(1-21) HfGeBr4Cl2 surface in P1, triclinic
functional: r2SCAN
surface energy: 0.10 J/m2

La6Pt2AsSe3 in C2/m, monoclinic
functional: r2SCAN+rVV10
absorption of a small sphere in water (400 to 700 nm): 9.5 μm²/μm³
absorption of a small sphere in water (700 to 1350 nm): 15 μm²/μm³

Y4Rh3Pd in P4/mmm, tetragonal
functional: r2SCAN
width of hyperbolic range: 0.00 eV
mean interband ε2 from 800 to 2500 nm: 32

D022 vanadium trialuminide
functional: r2SCAN
rms displacement at 298 K (V, c): 0.055 Å
rms displacement at 298 K (V, perpendicular to c): 0.057 Å
rms displacement at 298 K (Al, c): 0.072 Å
rms displacement at 298 K (Al, perpendicular to c): 0.068 Å

non-crystalline Zr2Al2O7, Ag substituting for Al (Ag_{Al}), mean over sites
functional: HSE06
remark: this method failed its lab check; a learned potential made the glass; only 1 of 6 sites gave a value
effective correlation energy U (charge 0): 0.64 eV

monoclinic perovskite lanthanum vanadium trioxide
functional: r2SCAN+U
energy above hull: 0.0 meV/atom
density: 6.50 g/cm³

V2Ru3Pt in I41/amd, tetragonal
functional: r2SCAN
mean Bader charge (V): 1.14 e
mean Bader charge (Ru): -0.44 e
mean Bader charge (Pt): -0.96 e

Ba2GeTe2F2 in P-4m2
functional: PBEsol
volume: 28.2 Å³/atom

Ca2SrSn2O7 in I4/mmm
functional: MACE-MPA-0 (machine-learned potential)
formation energy: -2.43 eV/atom

Th2Zn17-type Sm2Zn17
functional: r2SCAN
interband ε2 (0.5 eV): 81
interband ε2 (0.75 eV): 60
interband ε2 (1 eV): 44
interband ε2 (1.25 eV): 31
interband ε2 (1.5 eV): 29
interband ε2 (2 eV): 29

(001) VIr2Al8 surface in Immm, orthorhombic, 5.5 Å film
functional: LDA
remark: doubtful: it includes the strain energy of another functional's geometry
surface energy: 2.37 J/m2

Na5Pu3O12 in P-62m
functional: r2SCAN+U
magnetisation: 0.21 T
spin polarisation at Fermi level: 100 %

Y2AgHg in Fm-3m, cubic
functional: r2SCAN
permittivity at 633 nm (ε1): 0.08
permittivity at 633 nm (ε2): 11

Rh3Zn2As in P-3m1, trigonal
functional: HSE06
remark: doubtful: it includes the strain energy of another functional's geometry
formation energy: -0.61 eV/atom

BaCrO3 in C2221
functional: HSE06
calculated band gap: 1.99 eV

Rb2Zn2TeO6 in C2/m, monoclinic
functional: r2SCAN shifted to the HSE06 gap
refractive index at 589 nm (perpendicular to the ab plane): 1.77
refractive index at 589 nm (along a): 1.82
refractive index at 589 nm (along b): 1.83

CoSeS in P213, cubic
functional: r2SCAN
field gradient Vzz (Co): -1.99 ×10²¹ V/m²
field gradient's asymmetry (Co): 0.00
quadrupole coupling size (Co): 20.2 MHz
highest NQR line (Co): 4.33 MHz
field gradient Vzz (Se): 37.9 ×10²¹ V/m²
field gradient's asymmetry (Se): 0.00

magnesium zirconium trioxide (MgZrO3) in R-3c, rhombohedral
functional: LDA
mean electronic relative permittivity: 4.457
long-wavelength refractive index (mean over directions): 2.111
birefringence (extraordinary less ordinary index): 0.038

BaRh2Ge4S6 in Pbca, orthorhombic, Rh vacancy (V_{Rh})
functional: r2SCAN with HSE06 band edges
zero phonon line (electron capture at charge 0): 1.13 eV
relaxation energy (electron capture at charge 0): 0.29 eV
mean phonon energy (electron capture at charge 0): 25 meV
lower bound on the Huang Rhys factor (electron capture at charge 0): 11.6
classical barrier to nonradiative capture (electron capture at charge 0): 0.59 eV
emission peak if radiative (electron capture at charge 0): 0.83 eV

pyrite-type CdS2 in Pa-3
functional: r2SCAN
energy above hull: 51 meV/atom
cohesive energy: 2.82 eV/atom
density: 4.59 g/cm³

FeCo2Ge2 in Pmma, orthorhombic, pair of Co_Fe and Fe_Co antisite defects, charge: 0
functional: r2SCAN
energy to exchange two nearby atoms: 0.09 eV

hafnium zirconate (HfZrO4) in Pc, monoclinic, O self-interstitial (O_{i}), an ordered alloy
functional: r2SCAN
remark: the host may rearrange around O_i(+2)
metastable transition level above valence band (+2/+1): 0.10 eV

SrCa3Sn2 in Pmc21, orthorhombic, valence-band holes
functional: r2SCAN + SOC
remark: The undoped crystal's own electrons and holes change the coefficient by 10 μV/K or more up to 10¹⁸ per cm³ at 600 K and up to 10¹⁹ at 900 K, and the second set's often at heavier doping and lower temperature too. Those values, of which some even have their sign reversed, hang on the gap, and on giving electrons and holes the same relaxation time. r2SCAN usually makes a gap too narrow. HSE06 gives these bands a gap of 0.57 eV
Seebeck coefficient at 300 K (doping 1e+18 per cm³): 450 μV/K
Seebeck coefficient at 300 K (doping 1e+19 per cm³): 257 μV/K
Seebeck coefficient at 300 K (doping 1e+20 per cm³): 98 μV/K
Seebeck coefficient at 300 K (doping 1e+21 per cm³): 23 μV/K

Ni9Ge2As in P4/mmm
functional: r2SCAN
mean Bader basin volume (Ni): 10.5 Å³
mean Bader basin volume (Ge): 12.4 Å³
mean Bader basin volume (As): 13.8 Å³

C8H22I6N2Pb in P21/c, monoclinic
functional: r2SCAN+rVV10
electrons per atom (filled shells, N 2p): 3.7
band centre from the valence band top (filled shells, N 2p): -8.63 eV
electrons per atom (filled shells, H 1s): 0.6
band centre from the valence band top (filled shells, H 1s): -6.10 eV
electrons per atom (filled shells, Pb 6s): 2.0
band centre from the valence band top (filled shells, Pb 6s): -6.94 eV

Sc2TeSe2 in Immm, orthorhombic, Se vacancy (V_{Se}), in the growth that favours it most
functional: r2SCAN+rVV10 with HSE06 band edges
remark: further charges may be stable
formation energy with Fermi level in mid gap: 1.65 eV

Nb2CoNiSi2 in R-3m, rhombohedral
functional: HSE06
calculated band gap: 0.00 eV

PuS2Br2 in C2/m, monoclinic
functional: r2SCAN+rVV10 shifted to the HSE06 gap
refractive index at long wavelengths: 2.37
electronic permittivity: 5.62
refractive index at 589 nm: 2.18
birefringence at long wavelengths: 0.292
birefringence at 589 nm: 1.095
onset of direct absorption at 1 per μm: 1.57 eV

iron(III) antimonate (FeSbO4) in P-421m, tetragonal
functional: r2SCAN+U
density: 6.03 g/cm³
energy above competing phases: -81 meV/atom
experimental value: FeSbO4 (rutile, P42/mnm): density 6 g/cm³ (powder)

interface of AlP0.9375As0.0625 with Mg0.5625Zn0.4375S (substrate: AlP0.9375As0.0625(110))
functional: HSE06 + SOC
hole barrier from the first layer into the second: 1.28 eV
calculated first layer's gap: 2.21 eV
calculated second layer's gap: 3.94 eV

La2CuS4 in P21/c, monoclinic
functional: r2SCAN
density: 5.03 g/cm³
energy above competing phases: 1 meV/atom
cohesive energy: 5.25 eV/atom

Ce4Mo4Al7C3 in P-1, triclinic
functional: r2SCAN
plasma frequency: 1.67 eV
rms Fermi velocity: 1.61 ×10⁵ m/s
resistivity times mean free path: 32.4 ×10⁻¹⁶ Ω m²
lowest plasma frequency: 1.59 eV
highest plasma frequency: 1.74 eV
resistivity times mean free path along best axis: 29.7 ×10⁻¹⁶ Ω m²